Simulation summary

According to r2SCAN, PtCaN (space group No. 131) has an interband imaginary permittivity ε″ at 0.5 eV of 33, an interband imaginary permittivity ε″ at 0.75 eV of 20, an interband imaginary permittivity ε″ at 1 eV of 8.6, an interband imaginary permittivity ε″ at 1.25 eV of 4.5, an interband imaginary permittivity ε″ at 1.5 eV of 3.3 and an interband imaginary permittivity ε″ at 2 eV of 3.7.
According to r2SCAN, Hg₃Ag₄KF₁₂ (space group No. 204) has a total DOS at the Fermi energy calculated with SOC of 0.31 per eV per atom.
At the r2SCAN level, Al₃AgTa₂ (space group No. 194) shows a reflectance at a wavelength of 450 nm of 49 %, a reflectance at a wavelength of 550 nm of 55 %, a reflectance at a wavelength of 633 nm of 52 % and a reflectance at a wavelength of 650 nm of 52 %.
At the r2SCAN level, InAgLaAl (space group No. 216) shows a formation enthalpy of -0.29 eV atom⁻¹.
At the r²SCAN+rVV10 level, CaAl₄O₇(100) [C2/c] covered by AuSn(10-10) [P6₃/mmc] shows a shortest nearest-neighbour distance across the interface of 2.41 Å and an interface dipole Δ of 0.684 eV.
According to r2SCAN, ScGa3 (space group R-3m) has a nearest-neighbour spacing d(Ga–Ga) of 2.72 Å and a Sc–Ga nearest-neighbor distance of 2.86 Å.
At the r²SCAN+rVV10 level, ZrSiO₄(100) [I4₁/amd] covered by Sm₂O₂Te(101) [I4/mmm] shows a work of separation (WoS) of 0.95 J/m², a shortest nearest-neighbour distance across the interface of 1.91 Å and an interface dipole Δ of -2.54 eV.
According to r2SCAN, AcO₄N (space group No. 59) has a formation enthalpy of -1.81 eV atom⁻¹.
At the r²SCAN+rVV10 level, amorphous Sr₀.₃₇Al₀.₃₃Si₀.₃O₁.₄₇ (remark: a learned potential made the glass) shows a constant-volume specific heat (harmonic approximation, 100 K) of 0.248 J/(g K), a constant-volume specific heat (harmonic approximation, 150 K) of 0.361 J/(g K), a constant-volume specific heat (harmonic approximation, 200 K) of 0.449 J/(g K), a constant-volume specific heat (harmonic approximation, 250 K) of 0.520 J/(g K), a constant-volume specific heat (harmonic approximation, 300 K) of 0.577 J/(g K) and a constant-volume specific heat (harmonic approximation, 400 K) of 0.658 J/(g K).
At the r2SCAN level, PbKO₂ (space group No. 2) shows an average volume of potassium atoms by Bader partitioning of 19.0 Å3, an average volume of lead atoms by Bader partitioning of 20.5 Å3 and an average volume of oxygen atoms by Bader partitioning of 15.7 Å3.
At the r²SCAN+rVV10 level, RbScSnCl6 (space group P312) shows an atomic volume of 31.8 Å^3/atom.
At the r2SCAN level, amorphous Fe₀.₆₄B₀.₂₂Si₀.₁₄ (remark: a learned potential made the glass; this method failed its lab check) shows a phonon contribution to the thermal conductivity at room temperature of 0.84 W/(m·K).